We ran r²SCAN on Hf6GaAl (space group P-6m2) and found that its cell volume (8 atoms) is 160.0 Å³.
When rock-salt gallium(III) nitride is calculated with revPBE, the conventional cell volume (Z = 4) is 78.93 Å³ and the volume per atom is 9.866 Å³.
When Zr3N4 (space group Pnma) is calculated with r²SCAN, the volume of the unit cell is 331.0 Å³, the number of formula units Z is 4 and the volume per atom is 11.82 Å³.
We ran LDA on SnPbSTe (space group Amm2, No. 38) and found that its conventional cell volume is 221.6 Å³ and its number of formula units Z is 2.
When Cu3Au-type Zn3Ti is calculated with r²SCAN, the unit cell volume (4 atoms) is 58.32 Å³ and the volume per atom is 14.58 Å³.
We ran revPBE on skutterudite Ru4LaSb12 and found that its unit cell volume (34 atoms) is 840.5 Å³ and its volume per atom is 24.72 Å³.
When AlAu2Ag6 (space group C2/m, No. 12) is calculated with r²SCAN, the unit cell volume (18 atoms) is 309.8 Å³.
When AgBS2 (space group I-42d, No. 122) is calculated with LAK, the cell volume V is 269.2 Å³ and the number of formula units Z is 4.
When MoSSe (space group P6_3mc, No. 186) is calculated with rev-vdW-DF2, the unit cell volume (Z = 2) is 116.7 Å³.
We ran r²SCAN+D3(BJ) on C10H6S2 (space group P-1, No. 2) and found that its cell volume is 399.6 Å³ and its number of formula units Z is 2.
When CuTa2C (space group R-3m, No. 166) is calculated with r²SCAN, the volume of the unit cell (hexagonal axes) is 164.3 Å³ and the number of formula units Z is 3.
When CuMg2 (space group I4/mcm, No. 140) is calculated with r²SCAN, the cell volume V is 213.4 Å³, the number of atoms in the cell is 12 and the volume per atom is 17.78 Å³.